Calculated properties

Calculations on rhombohedral lanthanum oxide in R-3c with DFT-LDA yield an energy relative to the P-3m1 structure of 69.76 meV/atom.